Calculated properties

Compound & Space group & System & Functional & Remark & Result \\
\hline
Y2ZrRh3 & #164 & - & GGA-PBEsol & - & bulk modulus 134 GPa \\
LiAl4O5(OH)3 & #11 & - & r²SCAN & - & density 3.25 g/cm³; cohesive energy 5.45 eV/atom \\
Rb2HgF6 & #225 & uniaxially strained by +0.8% along [001] & GGA-PBEsol & - & energy relative to the unstrained cell -0.074 meV/atom; uniaxial stress, positive in tension -0.094 GPa \\
MnCuZn4 & #123 & - & r²SCAN & - & mean Bader charge (Mn) 0.44 e; mean Bader charge (Cu) -0.17 e; mean Bader charge (Zn) -0.07 e \\
P6/mmm VB2(10-12) on Fm-3m HfO2(110) & - & - & r2SCAN+rVV10 with HSE06 band edges & this method failed a lab check: a barrier's change between two metals on one substrate & electron barrier 1.66 eV; hole barrier 3.78 eV \\
Ge5Sb32Se63 glass & - & - & r2SCAN+rVV10 & a learned potential made the glass & density 5.070 g/cm³; Young's modulus 19.870 GPa; mean bond length 2.595 Å; formation energy -0.180 eV/atom \\
Cs2Ag2NpTe4 & #12 & - & r2SCAN+rVV10 shifted to the HSE06 gap & - & refractive index at 589 nm (at 10° from a) 2.46; refractive index at 589 nm (at 19° from b) 2.65; refractive index at 589 nm (at 22° from c) 2.71 \\
MnIn2GaO6 & #1 & - & r2SCAN+U & - & distance to the next valence band of its spin 1.04 eV \\
Ca6ZrSe8 & Fm-3m & at 300 K & r2SCAN+rVV10 & - & cubic forces at classical thermal displacements percent of harmonic 18; four phonon percent of heat carrying phonons scattering 7; tunnelling percent of conductivity 7 \\
RbPo & #55 & - & r2SCAN+rVV10 & - & electrons per atom (filled shells, Rb 4p) 6.0; band centre from the valence band top (filled shells, Rb 4p) -11.75 eV; electrons per atom (filled shells, Po 6p) 4.7; band centre from the valence band top (filled shells, Po 6p) -1.73 eV \\
ThFeAsN & #129 & at 300 kelvin & r²SCAN & - & median free path (heat carriers) 50 nm; median speed (heat carriers) 2.1 km/s; median lifetime (heat carriers) 26 ps \\
double perovskite Sr2ScTaO6 & #14 & at 600 kelvin & r²SCAN & - & frequency below which heat is carried in 100 nm grains (50%) 73 cm-1; frequency below which heat is carried in 100 nm grains (90%) 331 cm-1 \\